| Formula | Space group | Method | Result |
|---|---|---|---|
| BaAuSi | P63/mmc, #194 | r2SCAN+rVV10 | unit cell volume (Z = 2) 160.5 Å³ |
| Au3PdCu4Sn4 | Amm2, #38 | rSCAN | unit cell volume (24 atoms) 425.7 Å³ |
| YFe2CAs | Cmcm, #63 | r2SCAN | unit cell volume 285.8 Å³; number of atoms in the cell 20; volume per atom 14.29 Å³ |
| silica | I4/m, #87 | r2SCAN | unit cell volume (Z = 8) 226.0 Å³ |
| copper(I) chloride | P42/ncm, #138 | PBE+D3(BJ) | unit cell volume 168.7 Å³; number of atoms in the cell 8 |
| SrLiBiTe3 | P21/m | PET-OMAD-S (machine-learned potential) | unit cell volume (Z = 2) 382.7 Å³ |
| VCoSi | F-43m, #216 | r2SCAN | unit cell volume 155.8 Å³; number of atoms in the cell 12 |
| rock salt lead telluride | Fm-3m, #225 | PET-OMat-S (machine-learned potential) | unit cell volume 284.0 Å³; number of formula units Z 4 |
| CsBi2F7 | Cmmm, #65 | r2SCAN | unit cell volume 363.8 Å³; number of atoms in the cell 20 |
| BaPdCuGa | R3m, #160 | MACE-MPA-0 (machine-learned potential) | unit cell volume (hexagonal axes) 288.7 Å³; number of formula units Z 3; volume per atom 24.05 Å³ |
| CuAuS4Cl2 | C2, #5 | rVV10 | unit cell volume 385.2 Å³; number of atoms in the cell 16 |
| pyrite-type platinum pernitride | - | r2SCAN | unit cell volume 112.0 Å³; number of formula units Z 4; volume per atom 9.330 Å³ |
| TiNbS3Se | P3m1, #156 | rev-vdW-DF2 | unit cell volume (12 atoms) 237.2 Å³; volume per atom 19.76 Å³ |
| Ni6FeO7 | R-3, #148 | r2SCAN+U | unit cell volume (hexagonal axes) 390.6 Å³; number of formula units Z 3 |
| KHgCl3 | Pm-3m | HSEsol | unit cell volume 141.5 Å³; number of formula units Z 1 |
| SnGeSeTe | Pm, #6 | LDA | unit cell volume 209.0 Å³; number of formula units Z 2; volume per atom 26.13 Å³ |
| Mg2BiSb3O12 | Cmm2 | r2SCAN | unit cell volume (Z = 2) 416.8 Å³; volume per atom 11.58 Å³ |
| ScHf(CN2)2N | C2, #5 | r2SCAN+rVV10 | unit cell volume (Z = 4) 436.7 Å³ |
| Co4GeSi3 | R3, #146 | PET-MAD-S 1.6 (machine-learned potential) | unit cell volume (hexagonal axes) 260.2 Å³; number of formula units Z 3; volume per atom 10.84 Å³ |
| Cs6AgCl5 | C2/m, #12 | r2SCAN+rVV10 | unit cell volume (24 atoms) 1030 Å³; volume per atom 42.90 Å³ |
| cristobalite-like GeSe2 | I-42d | PET-OMat-S (machine-learned potential) | unit cell volume (12 atoms) 359.5 Å³; volume per atom 29.95 Å³ |
| Ni2Ta9S6 | P-62m | r2SCAN+rVV10 | unit cell volume (17 atoms) 298.7 Å³ |
| C13H13F3O2 | P-1, #2 | r2SCAN+rVV10 | unit cell volume (Z = 2) 550.6 Å³ |
| Hf4InPtN2 | P-6m2, #187 | HSEsol | unit cell volume 125.0 Å³; number of atoms in the cell 8 |
| silver aluminate | I-42d, #122 | MS2 | unit cell volume 201.5 Å³; number of formula units Z 4 |
| scandium oxysulfide | I4/mmm, #139 | PBE | unit cell volume 142.2 Å³; number of atoms in the cell 10 |
| MgAu2Ga | Fm-3m | PBE | unit cell volume (Z = 4) 283.0 Å³ |
| Cd2SnSiN4 | Pc, #7 | PBE | unit cell volume 224.8 Å³; number of atoms in the cell 16 |
| TaNbSe2Cl2 | P3m1, #156 | r2SCAN+D4 | unit cell volume (6 atoms) 126.7 Å³ |
| PdAuAg2 | Pmm2, #25 | EAM (force field) | unit cell volume (4 atoms) 65.21 Å³; volume per atom 16.30 Å³ |
| RaHfF6 | Fm-3m | PBE0 | unit cell volume 823.4 Å³; number of atoms in the cell 32; volume per atom 25.73 Å³ |
| Ge2ZrTiO6 | Fm-3m, #225 | LAK | unit cell volume (40 atoms) 520.9 Å³ |